Li<sub>4</sub>(O<sub>2</sub>)<sub>3</sub> (Cc) by HSE06 hybrid DFT => theoretical spin-resolved band gap (one channel) 6.11 eV
FeTa<sub>2</sub>S<sub>6</sub> (Cm), mobile holes (h⁺) by r²SCAN + spin-orbit coupling (remark: The undoped crystal's own electrons and holes change the coefficient by 10 μV/K or more up to 10¹⁸ per cm³ at 900 K, and the second set's often at heavier doping and lower temperature too. Those values hang on the gap, and on giving electrons and holes the same relaxation time. r2SCAN usually makes a gap too narrow) => thermopower S with 1e+18 carriers/cm³ at 600 K 723 uV/K, thermopower S with 1e+19 carriers/cm³ at 600 K 524 uV/K, thermopower S with 1e+20 carriers/cm³ at 600 K 327 uV/K, thermopower S with 1e+21 carriers/cm³ at 600 K 143 uV/K
Cd<sub>2</sub>FeSbO<sub>6</sub> (R3) by r²SCAN+U => number of electrons in occupied 4d states per Cd atom 9.9, occupied Cd 4d band center relative to the valence band maximum -6.54 eV, number of electrons in occupied 3d states per Fe atom 5.6, occupied Fe 3d band center relative to the valence band maximum -5.52 eV, number of electrons in occupied 5s states per Sb atom 0.7, occupied Sb 5s band center relative to the valence band maximum -7.94 eV
C<sub>13</sub>H<sub>14</sub>N<sub>4</sub>O<sub>3</sub>S (P-1) by r²SCAN+rVV10 => number of electrons in occupied 2p states per C atom 2.7, occupied C 2p band center relative to the valence band maximum -4.81 eV, number of electrons in occupied 1s states per H atom 0.6, occupied H 1s band center relative to the valence band maximum -5.60 eV, number of electrons in occupied 2p states per O atom 4.8, occupied O 2p band center relative to the valence band maximum -2.96 eV
Li2RhGe2 (R-3m) by r2SCAN meta-GGA => V<sub>zz</sub>(Li) -0.07 ×10²¹ V/m², η<sub>Q</sub>(Li) 0.00, Li quadrupolar coupling constant C<sub>Q</sub> (absolute value) 0.069 MHz, max. NQR freq. (Li) 0.035 MHz, V<sub>zz</sub>(Rh) 1.74 ×10²¹ V/m², η<sub>Q</sub>(Rh) 0.00
Fe<sub>2</sub>(SeO<sub>4</sub>)<sub>3</sub> (P2<sub>1</sub>/c) by r²SCAN+U => maximum local magnetic moment 4.03 Bohr magnetons, saturation magnetization 0.00 T, energy by which FM order is favored over the best competing order -16 meV per magnetic atom
ordered Ga<sub>0.8</sub>Al<sub>0.2</sub>Sb (R3m), Mg<sub>Ga</sub> center, site 3a at 0 0 0.2 by r²SCAN+rVV10 with HSE06 band edges => E(0/-) - E<sub>VBM</sub> 0.02 eV, E<sub>CBM</sub> - E(0/-) 0.94 eV
BaAg<sub>2</sub>Ga<sub>6</sub> (Immm) by r2SCAN meta-GGA => NN Ga–Ga separation 2.49 Å, NN Ag–Ga separation 2.61 Å, NN Ba–Ga separation 3.34 Å
Sr<sub>2</sub>ScNbO<sub>6</sub> (P2<sub>1</sub>/c), electron transport by r²SCAN + spin-orbit coupling => thermopower S with 1e+18 carriers/cm³ at room temperature -594 uV/K, thermopower S with 1e+19 carriers/cm³ at room temperature -401 uV/K, thermopower S with 1e+20 carriers/cm³ at room temperature -233 uV/K, thermopower S with 1e+21 carriers/cm³ at room temperature -96 uV/K
LaPdPt2Si2 (P-3m1) by r2SCAN meta-GGA => V<sub>zz</sub>(La) -5.35 ×10²¹ V/m², η<sub>Q</sub>(La) 0.00, La quadrupolar coupling constant C<sub>Q</sub> (absolute value) 26.6 MHz, max. NQR freq. (La) 5.71 MHz, V<sub>zz</sub>(Pd) 1.64 ×10²¹ V/m², η<sub>Q</sub>(Pd) 0.00
C30H28Co2N6O10 (P-1), (10-1) surface, ending in H (out of CH2) over 3 H (out of C2H3O), C2H2 (out of C3H3), C, 2 N (out of CoHN2), 2 C (out of C2O), CO (out of CNO), 2 H, C (out of CH), H, H, O, H, CH, half a plane of H, CN (out of CNO), C2O, CoHN2, C, C3H2 (out of C3H3) and C2H3O, from the bulk band edges by HSE06 hybrid DFT => conduction band minimum below the vacuum level 1.7 eV
double perovskite Cs2NaSbCl6 (Fm-3m), neutral Cs vacancy, 30-atom cell by DFT (PBEsol) => total spin magnetic moment of the cell 0.988 Bohr magnetons, largest local magnetic moment (spin contribution) 0.086 Bohr magnetons
Pb3Os on amorphous Al2O3 by r²SCAN with HSE06 band edges (remark: a learned potential made the glass; doubtful) => barrier height Φ<sub>Bp</sub> 4.18 eV
As<sub>2</sub>Te<sub>3</sub>(001) [C2/m] with a TiGe<sub>2</sub>(111) [Fddd] overlayer by r²SCAN+rVV10 with HSE06 band edges (remark: this method failed a lab check: a barrier's change between two metals on one substrate) => barrier height Φ<sub>Bn</sub> 0.23 eV, barrier height Φ<sub>Bp</sub> 0.43 eV
MnSO<sub>4</sub> (Pnma) by r²SCAN+U => Néel temperature 17 K, mean-field ordering temperature 21 K, paramagnetic Curie–Weiss temperature -22 K, width of the magnon spectrum 2.2 meV, spin-wave velocity v<sub>sw</sub> (maximum) 1.2 km/s, smallest spin wave velocity 0.95 km/s; vs measured: MnSO4 (Cmcm): Curie-Weiss temperature -24 K (Curie-Weiss fit to paramagnetic susceptibility); MnSO4 (orthorhombic, Cmcm): Néel temperature 11.5 K
ordered Mg<sub>0.25</sub>Cd<sub>0.75</sub>Se<sub>0.25</sub>Te<sub>0.75</sub> (Amm2) by DFT-LDA => Debye characteristic temperature from elastic data 173.7 K
CdB<sub>2</sub>SiO<sub>6</sub> (R-3) by r2SCAN meta-GGA => electron effective mass 0.57 m_e
K<sub>2</sub>TiBr<sub>4</sub>I<sub>2</sub> (C2/m), at 6 GPa by DFT (PBEsol) (remark: doubtful: two programs disagree under PBEsol) => median of the optical transition energies 2.595 eV
amorphous Sb31Ge22Se47 by r²SCAN+rVV10 (remark: a learned potential made the glass) => constant-volume specific heat (harmonic approximation, 100 K) 0.202 kJ/(kg K), constant-volume specific heat (harmonic approximation, 150 K) 0.236 kJ/(kg K), constant-volume specific heat (harmonic approximation, 200 K) 0.251 kJ/(kg K), constant-volume specific heat (harmonic approximation, 250 K) 0.259 kJ/(kg K), constant-volume specific heat (harmonic approximation, 300 K) 0.263 kJ/(kg K), constant-volume specific heat (harmonic approximation, 400 K) 0.268 kJ/(kg K)
ordered PbMgS<sub>0.5</sub>Se<sub>1.5</sub> (P4mm) by BEEF-vdW => lowest zone-center optical phonon frequency (negative if imaginary) -90.67 cm⁻¹
double-layer MgAl<sub>2</sub>S<sub>4</sub> by r²SCAN+rVV10 => layer-breathing force constant per unit area (K<sub>z</sub>) 43.3 GPa/nm, k<sub>s</sub> 12.0 GPa/nm, gap between the layers' outermost nuclei 3.248 Å
Ba<sub>2</sub>Cu<sub>3</sub>O<sub>4</sub>Br<sub>2</sub> (Fmmm), Sb<sub>Cu</sub> center (site 1 of 2), 1 in 9 by DFT (PBEsol) => density of states within about 0.4 eV of the Fermi energy 0.185 states/eV per atom, spin polarization ratio near the Fermi energy 22.51 %, total spin magnetic moment of the cell 1.708 Bohr magnetons, largest local magnetic moment (spin contribution) 0.492 Bohr magnetons
BaAl2Si2 (P-3m1) by r2SCAN meta-GGA => V<sub>zz</sub>(Ba) -6.17 ×10²¹ V/m², η<sub>Q</sub>(Ba) 0.00, Ba quadrupolar coupling constant C<sub>Q</sub> (absolute value) 35.2 MHz, max. NQR freq. (Ba) 17.6 MHz, V<sub>zz</sub>(Al) 0.07 ×10²¹ V/m², η<sub>Q</sub>(Al) 0.00
Am4Zr3O12 (P-1) by r2SCAN meta-GGA => formation energy relative to the convex hull 15 meV/atom, atomisation energy per atom 6.66 eV atom⁻¹, calculated density 8.88 g/cm^3, ΔE<sub>f</sub> with SOC -3.517 eV atom⁻¹